* rhombohedral C3Hf3NaS2Ta (space group R3m): DFT (r2SCAN) volume of the conventional unit cell (hexagonal axes, Z = 3) 434.1 Å³, volume per atom 14.47 Å³
* BiSb2Se5 (space group C2/m): r2SCAN+rVV10 volume of the conventional unit cell (Z = 4) 902.1 Å³, volume per atom 28.19 Å³
* LaFBr2 (space group P63/mmc): PBEsol+D3(BJ) (remark: doubtful: it relaxed to a cell whose proportions differ from the given one's by over 8%) volume of the conventional unit cell (Z = 2) 194.6 Å³
* tetragonal praseodymium indium antimonide Pr2InSb4 (space group P-4m2): DFT-PBEsol volume of the conventional unit cell 204.5 Å³, number of atoms in the cell 7, volume per atom 29.22 Å³
* trigonal P2Pt3S8 (space group P-3m1): r2SCAN+rVV10 volume of the conventional unit cell 307.4 Å³, number of atoms in the cell 13
* monoclinic Ag2CdS3SiTe (space group Cm): DFT (r2SCAN) volume of the conventional unit cell 386.6 Å³, number of formula units Z 2
* monoclinic zinc chromium vanadium oxide ZnCrVO5 (space group C2/c): r2SCAN+U volume of the conventional unit cell (Z = 4) 379.8 Å³
* CaLa4N4 (space group I4/m): PET-OMat-S (machine-learned potential) volume of the conventional unit cell 368.4 Å³, number of atoms in the cell 18
* trigonal AsB3PSb (space group P3m1): DFT-PBEsol volume of the conventional unit cell 85.98 Å³, number of formula units Z 1, volume per atom 14.33 Å³
* Pt2CuZn (space group Cmmm): TM volume of the conventional unit cell (Z = 2) 108.7 Å³
* Cu2CdSiS2Se2 (space group C2): MACE-MPA-0 (machine-learned potential) volume of the conventional unit cell 342.5 Å³, number of formula units Z 2, volume per atom 21.40 Å³
* rhombohedral thallium iron fluoride TlFeF6 (space group R-3): DFT (r2SCAN) volume of the conventional unit cell (hexagonal axes) 334.3 Å³, number of formula units Z 3
* tetragonal Fe2IrPd intermetallic (space group P4/mmm): DFT-PBE (remark: not the ground state) volume of the conventional unit cell (Z = 1) 54.14 Å³
* CuMgIn2Te4 (space group I-42m): r2SCAN+rVV10 volume of the conventional unit cell (Z = 2) 531.5 Å³, volume per atom 33.22 Å³
* trirutile-type NiO6Sb2: DFT (r2SCAN) volume of the conventional unit cell 200.5 Å³, number of atoms in the cell 18
* orthorhombic PtAgCuAl intermetallic (space group Pmmm): optB88-vdW volume of the conventional unit cell 60.20 Å³, number of atoms in the cell 4
* trigonal CGeZn (space group P-3): DFT (r2SCAN) volume of the conventional unit cell (72 atoms) 1196 Å³, volume per atom 16.61 Å³
* tetragonal Pd5Cd intermetallic (space group P4/mmm): DFT (r2SCAN) volume of the conventional unit cell 93.44 Å³, number of formula units Z 1
* Rb4Ge(P2S6)2 (space group C2/c): DFT-PBEsol volume of the conventional unit cell 2297 Å³, number of formula units Z 4
* rhombohedral strontium cadmium oxide Sr2Cd3O5 (space group R3m): hybrid DFT (HSE06) volume of the conventional unit cell (hexagonal axes) 507.0 Å³, number of formula units Z 3
* monoclinic ClPo (space group C2/m): r2SCAN+rVV10 volume of the conventional unit cell (16 atoms) 488.6 Å³, volume per atom 30.54 Å³
* CrMnRuAs (space group F-43m): DFT-PBEsol (remark: doubtful) volume of the conventional unit cell (16 atoms) 201.7 Å³, volume per atom 12.60 Å³
* hexagonal lithium aluminum boride LiAl2B6 (space group P6/mmm): DFT-PBEsol volume of the conventional unit cell (9 atoms) 74.59 Å³, volume per atom 8.288 Å³
* rhombohedral PtAu intermetallic (space group R-3m): EAM (force field) volume of the conventional unit cell (hexagonal axes) 95.73 Å³, number of formula units Z 3, volume per atom 15.96 Å³